Q: What does r²SCAN+rVV10 give for Mn2B2C10O11Br2 in #15?
A: The enthalpy of formation is -0.79 eV per atom.

Task: estimate the r2SCAN result for K2(O2)Cl in I4/mmm.
Answer: enthalpy of formation -1.42 eV per atom

Task: estimate the r2SCAN result for Sc3PdN in #63.
Answer: enthalpy of formation -1.19 eV per atom

Q: What does BEEF-vdW give for CuSe3Br in #53?
A: The enthalpy of formation is -0.15 eV per atom.

In experiments on Mg2SiO4 (Fd-3m), the formation enthalpy is -512 kcal/mol, or -3.17 eV/atom (spinel, 298 K).
Task: estimate the LDA result for ringwoodite (Mg2SiO4) (remark: doubtful: it includes the strain energy of another functional's geometry).
Answer: enthalpy of formation -3.14 eV per atom

Q: What does r²SCAN+rVV10 give for PdGeSe4 in #10?
A: The enthalpy of formation is -0.27 eV per atom.

Task: estimate the r2SCAN result for CsGdCr2O8 in #164.
Answer: enthalpy of formation -2.39 eV per atom

Task: estimate the r²SCAN+U result for HgInUBr6 in #163.
Answer: enthalpy of formation -1.07 eV per atom

Q: What does r²SCAN+rVV10 give for Li6AlCl9 in P-31m?
A: The enthalpy of formation is -2.04 eV per atom.

Task: estimate the r²SCAN+rVV10 result for BiGa2O5 in #14.
Answer: enthalpy of formation -1.72 eV per atom

Q: What does r²SCAN+rVV10 give for CaSn2S3 in P-3m1?
A: The enthalpy of formation is -1.08 eV per atom.

Task: estimate the BEEF-vdW result for SnSiO4 in #13.
Answer: enthalpy of formation -2.08 eV per atom

Task: estimate the r2SCAN result for NiPd2Ag in #123.
Answer: enthalpy of formation -0.02 eV per atom

Task: estimate the r2SCAN result for MgZnSn in F-43m.
Answer: enthalpy of formation -0.13 eV per atom

Q: What does revPBE+D3 give for L12 ZrRh3?
A: The enthalpy of formation is -0.72 eV per atom.

Task: estimate the MS0 result for RbKCl2F2 in #63.
Answer: enthalpy of formation -1.89 eV per atom

Task: estimate the r2SCAN result for ScTa4C5 in R-3m.
Answer: enthalpy of formation -0.76 eV per atom

Task: estimate the r2SCAN result for Ca3Al2As4 in #58.
Answer: enthalpy of formation -1.15 eV per atom

Task: estimate the r2SCAN result for ZrCo5Si3 in #176.
Answer: enthalpy of formation -0.52 eV per atom

Task: estimate the HSE06 result for In4NAs3 in #25.
Answer: enthalpy of formation -0.13 eV per atom

Task: estimate the PBEsol result for Li2CaGe in Fm-3m.
Answer: enthalpy of formation -0.44 eV per atom

Q: What does r²SCAN+rVV10 give for Cs2AsH in Cmcm?
A: The enthalpy of formation is -0.50 eV per atom.

Q: What does r2SCAN give for a random substitutional alloy of CoSnZr in #140?
A: The enthalpy of formation is -0.21 eV per atom.

Task: estimate the vdW-DF2 result for V3TiC2Ge2 in #156.
Answer: enthalpy of formation -0.45 eV per atom

Task: estimate the MACE-MPA-0 (machine-learned potential) result for AgIn3As2S2 in P-4m2.
Answer: enthalpy of formation -0.32 eV per atom

Task: estimate the BEEF-vdW result for CoPt3 in #129 (remark: doubtful: it includes the strain energy of another functional's geometry).
Answer: enthalpy of formation 0.02 eV per atom

Q: What does PBEsol give for Ti3V2N5 in P63/mmc?
A: The enthalpy of formation is -1.63 eV per atom.

Task: estimate the PBEsol+D3 result for K2LiSb in Cmcm (remark: doubtful: it includes the strain energy of another functional's geometry).
Answer: enthalpy of formation -0.52 eV per atom

Task: estimate the TM result for Zr7TiSi8 in #8 (remark: doubtful: it includes the strain energy of another functional's geometry).
Answer: enthalpy of formation -1.06 eV per atom

Q: What does r²SCAN+rVV10 give for Cs2Hg2ZnTe4 in #72?
A: The enthalpy of formation is -0.71 eV per atom.

Task: estimate the PET-OMat-S (machine-learned potential) result for In4BPSb4 in R3m.
Answer: enthalpy of formation 0.28 eV per atom

Task: estimate the r2SCAN result for PtCu2Zn in #59.
Answer: enthalpy of formation -0.28 eV per atom